First-principles data

Compound & Space group & Case & Functional & Remark & Result \\
\hline
Sb4 Se1 Te5(1 0 0) slab & Imm2, orthorhombic & 6.5 Å thick film & WC & - & electronic density of states near the Fermi level (within about 0.2 eV) 0.412 states/eV per atom \\
P1 S2 Si1 Y4 & P2/m, monoclinic & - & r²SCAN & - & Y 4d orbital occupancy per atom 2.0; Si 3p orbital occupancy per atom 3.2; normalized first moment of the occupied Si 3p projected density of states about E$_{F}$ -1.81 eV; P 3p orbital occupancy per atom 4.0; normalized first moment of the occupied P 3p projected density of states about E$_{F}$ -3.15 eV; S 3p orbital occupancy per atom 4.7 \\
Au1 Ca1 Sc1 Se3 & P2$_{1}$/m, monoclinic & - & r2SCAN + spin-orbit coupling & The undoped crystal's own electrons and holes change the coefficient by 10 μV/K or more up to 10¹⁹ per cm³ at 300 K, up to 10²⁰ at 600 K and up to 10²⁰ at 900 K, and the second set's often at heavier doping and lower temperature too. Those values hang on the gap, and on giving electrons and holes the same relaxation time. r2SCAN usually makes a gap too narrow. HSE06 gives these bands a gap of 0.18 eV & undoped σ/τ along the least conducting axis at 300 K 0.36 ×10¹⁸ per Ω m s; undoped σ/τ along the least conducting axis at 600 K 0.69 ×10¹⁸ per Ω m s; undoped σ/τ along the least conducting axis at 900 K 0.93 ×10¹⁸ per Ω m s \\
C2 Mo5 & C2/c, monoclinic & - & r²SCAN & metallic, and in good metals electrons carry most of the heat & B/G 2.36; v$_{l}$ 7.11 km/s; sound velocity v$_{T}$ (shear mode) 3.70 km/s; mean sound velocity v$_{m}$ 4.14 km/s; Debye temperature θ$_{D}$ 525 K; κ$_{min}$ 1.5 W/m·K \\